Calculated properties

Q: What does r2SCAN give for MgAl3(10-10) surface (P3m1, no. 156)?
A: The surface energy per unit area is 0.82 J/m².

Q: What does r2SCAN shifted to the HSE06 gap give for NaAg2YF6 (C2/m, no. 12)?
A: The refractive index in the long-wavelength limit is 1.55, the high-frequency dielectric constant is 2.41, the 589 nm refractive index is 1.57, the long-wavelength Δn is 0.007, the birefringence at a wavelength of 589 nm is 0.008 and the Abbe number (νd) is 60.

Q: What does r2SCAN+rVV10 give for europium polonide (EuPo) (Fm-3m, no. 225)?
A: The minimum Eu–Po interatomic distance is 3.34 Å.

Q: What does HSE06+SOC give for n-type conduction in Ag2GaBS4 (I-4, no. 82)?
A: The 300 K Seebeck coefficient when doped to 1e+18 carriers per cubic centimeter is -303 μV/K, the 300 K Seebeck coefficient when doped to 1e+19 carriers per cubic centimeter is -128 μV/K and the 300 K Seebeck coefficient when doped to 1e+20 carriers per cubic centimeter is -34 μV/K.

Task: estimate the r2SCAN result for Ti6OS2 (C2/m).
Answer: EFG Vzz (O) 2.24 ×10²¹ V/m², electric field gradient asymmetry η at the oxygen nucleus 0.52, O quadrupolar coupling constant CQ (absolute value) 1.38 MHz, highest NQR transition frequency for O 0.396 MHz, EFG Vzz (S) -2.35 ×10²¹ V/m² and electric field gradient asymmetry η at the sulfur nucleus 0.22

Task: estimate the vdW-DF2 result for the (100) surface of K2CdSbH (P21/m) (14.1 Å film).
Answer: valence band maximum below the vacuum level 2.66 eV

Q: What does DD-RSH-CAM give for substitutional lanthanum on the barium site in BaSr4Au2O8 (I4/mmm, no. 139) (remark: further charges may be stable)?
A: The trap level Et − Ev (1+/1-) is 3.44 eV and the trap depth Ec − Et (1+/1-) is 0.96 eV.

Q: What does r2SCAN+U+rVV10 give for TlBiMn2Cl8 (P-1, no. 2)?
A: The magnetic moment is 0.00 μB/atom.

Q: What does r2SCAN give for MnNiRhIn (F-43m, no. 216)?
A: The 3d orbital population per Mn atom (occupied states) is 5.5, the centroid of the occupied Mn 3d PDOS (EF = 0) is -2.97 eV, the 3d orbital population per Ni atom (occupied states) is 8.9, the centroid of the occupied Ni 3d PDOS (EF = 0) is -2.20 eV, the 4d orbital population per Rh atom (occupied states) is 8.5 and the centroid of the occupied Rh 4d PDOS (EF = 0) is -2.69 eV.

Q: What does r2SCAN give for ScOsGe (P-62m)?
A: The median phonon energy weighted by contribution to the resistivity at 77 K is 13 meV.

Task: estimate the HSE06+SOC result for n-type conduction in zinc telluride (ZnTe) (P63mc, no. 186).
Answer: 300 K Seebeck coefficient when doped to 1e+18 carriers per cubic centimeter -227 μV/K, 300 K Seebeck coefficient when doped to 1e+19 carriers per cubic centimeter -81 μV/K and 300 K Seebeck coefficient when doped to 1e+20 carriers per cubic centimeter -56 μV/K

Q: What does HSE06 give for CoInTiS3 (P21/m, no. 11)?
A: The high-frequency dielectric constant is 11.3, the n is 3.36, the optical birefringence is 0.629, the reflectance in the transparent region below the gap is 0.293 and the electronic polarizability volume is 22.7 Å³ per formula unit.

Q: What does r2SCAN give for CsKPbO3 (Cmcm, no. 63)?
A: The theoretical VBM–CBM gap is 1.80 eV.

Task: estimate the r2SCAN shifted to the HSE06 gap result for hexagonal terbium hydroxide (P63/m, no. 176) (remark: 4f levels left out).
Answer: E_onset (direct absorption, α = 1/μm) 5.54 eV, theoretical E_onset − Eg 0.06 eV, E_onset (direct absorption, α = 10/μm) 6.59 eV, absorption coefficient at 589 nm from direct transitions 0.00 per μm and ideal solar cell efficiency for a 0.5 μm thick absorber with direct absorption only 0.0 %

Experiment gives FeCr2O4 (Fd-3m) a saturation moment per atom of 0.11 μB (spinel).
Task: estimate the optB86b-vdW result for iron chromite (FeCr2O4) (Fd-3m, no. 227).
Answer: magnetic moment 0.14 μB/atom

Task: estimate the r2SCAN+rVV10 result for TlErSe2 (R-3m, no. 166) (evaluated at temperature T = 600 K).
Answer: κL,a 0.81 W/m·K, κL along b 0.81 W/m·K and lattice thermal conductivity along [001] 0.61 W/m·K

Task: estimate the r2SCAN result for YScMg14 (P4/mmm, no. 123).
Answer: interband contribution to ε2 at 3 eV 8.8 and interband contribution to ε2 at 5 eV 1.4

Q: What does HSE06 give for SnTa2O6 (P-1, no. 2)?
A: The theoretical smallest valence-to-conduction band separation at the same k-point is 3.82 eV.

Q: What does r2SCAN+SOC give for n-type conduction in BaH2SiP4O14 (P-1, no. 2)?
A: The peak relaxation-time-normalized power factor at 300 K is 3.0 ×10¹⁰ W/(m K² s), the peak relaxation-time-normalized power factor at 600 K is 8.3 ×10¹⁰ W/(m K² s) and the peak relaxation-time-normalized power factor at 900 K is 14 ×10¹⁰ W/(m K² s).

Q: What does r2SCAN+rVV10 give for Fm-3m TiC(100) on I4/mmm Nd2O2Te(103) (remark: this method failed a lab check: work of separation)?
A: The interfacial work of separation is 0.96 J/m².

Q: What does r2SCAN give for hafnium disulfide (HfS2) (P-3m1, no. 164)?
A: The shear modulus is 20 GPa and the Young's modulus E is 49 GPa.

Task: estimate the r2SCAN+D3(BJ)-ATM result for VNO2F6 (Cmmm).
Answer: one-third of the trace of the high-frequency dielectric tensor 2.470 and isotropically averaged refractive index n(λ → ∞) 1.572

Q: What does r2SCAN give for Mg3Y6Cu2Ni (Cmmm, no. 65) ((010) biaxial strain, ε = +0.5%)?
A: The unit cell dimension a is 4.944 Å, the lattice parameter b is 14.68 Å, the unit-cell edge length c is 8.019 Å, the theoretical density is 4.519 g/cm3, the mean distance to the closest neighbouring atom is 3.047 Å and the shortest Ni nearest-neighbour distance is 2.918 Å.

Task: estimate the HSE06 result for Cs2BaCaZnSe4 (Cm, no. 8) ((010) biaxial strain, ε∥ = +3%, ε⊥ = 0).
Answer: theoretical minimum direct energy gap 2.518 eV